DFT results

1. IrMnCrGe (F-43m): r²SCAN shortest Cr–Ge bond length 2.61 Å, shortest Cr–Mn bond length 2.61 Å, shortest Mn–Ir bond length 2.61 Å
2. Sn2CaS2 (P-3m1), wavelength: 980, thickness: 1500, diameter: 20, bias: 2, gap: HSE06, bands: hse06: AMSET (on HSE06's bands) μn (photodiode) 706.9 cm²/Vs, hole mobility in the photodiode 436.2 cm²/Vs
3. MnGe2F6 (P21/c), at 300 K: r²SCAN+U cutoff frequency for 50% of the phonon heat transport in 100 nm grains 38 cm-1, cutoff frequency for 90% of the phonon heat transport in 100 nm grains 269 cm-1
4. Mn3SiS2F6 (C2): r²SCAN+U shortest Si–F bond length 1.68 Å, shortest Mn–F bond length 2.16 Å, shortest Mn–S bond length 2.40 Å
5. Y3Zr4 (P63/m): r²SCAN Y 4d PDOS per atom integrated over occupied states 2.1, EF-referenced center of mass of the occupied Y 4d partial DOS -1.11 eV, Zr 4d PDOS per atom integrated over occupied states 3.0, EF-referenced center of mass of the occupied Zr 4d partial DOS -1.06 eV
6. Ga5In4 (I4/mmm): r²SCAN ⟨q_Bader⟩(In) 0.12 e, ⟨q_Bader⟩(Ga) -0.10 e
7. TiPd5Cu4 (P4/mmm): r²SCAN avg. Bader vol. (Ti) 9.2 Å3, avg. Bader vol. (Pd) 16.5 Å3, avg. Bader vol. (Cu) 11.3 Å3
8. Re2P/CdSe (0001): r²SCAN interfacial energy 1.54 J m⁻²
9. Ti3P-type La3Ge, (001)-oriented surface, La-terminated, with Ge (out of LaGe) and 2 La beneath and, on the other side, terminated by La (out of LaGe), with Ge beneath: r²SCAN mean surface excess energy per unit area 0.82 J m⁻², directionally averaged mean tensile surface stress f 0.7 N/m
10. amorphous Si36Hf34La30 oxide: r²SCAN+rVV10 (remark: a learned potential made the glass) material density 5.992 g/cm^3, Young's modulus 91.847 GPa, mean cationic coordination number ⟨CN⟩ 5.700, average bond distance 2.130 Å, energy of formation from the elements -3.487 eV/atom
11. CaCsP (P4/nmm): the study of doping limits (r²SCAN, against HSE06's band edges) n-type doping limit below the CBM -0.02 eV, p-type doping limit above the VBM -0.05 eV
12. PbLi2 (Cmcm): HSE (remark: without LO-TO splitting) highest Γ-point phonon frequency 358 cm-1
13. Rh/diamond (001): r²SCAN with HSE06 band edges (remark: this method failed its lab check) n-type Schottky barrier 4.29 eV, p-type Schottky barrier 1.00 eV
14. TiAlLaO5 (C2/c): GGA-PBEsol (remark: doubtful) electron band mass 3.00 m₀
15. Cs2B12Br12 (R-3): HSE theoretical energy band gap 3.9 eV
16. Ga2In7Sr3 (Cmmm): r²SCAN Ga 4p PDOS per atom integrated over occupied states 2.4, EF-referenced center of mass of the occupied Ga 4p partial DOS -3.05 eV
17. PtIrTi2 (P4/mmm): r²SCAN unscreened Drude plasma energy 4.66 eV, minimum principal-axis bare plasma energy ħω_p,min 3.75 eV, lowest plasmon frequency 12.41 eV, total solar absorptance of an opaque surface 41 %, light transmittance τv of a 10 nm layer 19 %, width of the hyperbolic frequency range 0.00 eV
18. V3GeN (Cmcm), +3.6% biaxial strain in the (001) plane, other dimensions held: GGA-PBEsol DOS within ~0.2 eV of EF 0.825 states/eV per atom, E_strain 36.58 meV atom⁻¹, mean in-plane stress (negative in compression) 13.12 GPa
19. LaH(CN2) (P21/m): HSE theoretical energy band gap 4.1 eV
20. GaScY2N4 (Pmm2), on the lattice of Y2ScInN4: HSEsol theoretical energy band gap 1.6 eV
21. amorphous Zr54Hf38Lu8 oxide: r²SCAN+rVV10 (remark: a learned potential made the glass; this method failed its lab check; its conductivities tend to be low) κ at 300 K in the Allen-Feldman model 0.926 W/m·K, thermal diffusivity D at T = 300 K 0.363 mm²/s
22. PtSr2O4 (Cmmm): DFT-LDA (remark: doubtful) ε∞ (isotropic average) 4.369, static refractive index n(0) averaged over directions 2.090
23. NbLiRbBr6 (P-31c): r²SCAN+rVV10 magnetic moment at the Nb site 0.71 μB
24. Zn4Ca2Ge3Si (P-4m2): r²SCAN absorption cross section per particle volume (C_abs/V) for a small sphere immersed in water, 400 to 700 nm 9.4 μm²/μm³, absorption cross section per particle volume (C_abs/V) for a small sphere immersed in water, 700 to 1350 nm 6.6 μm²/μm³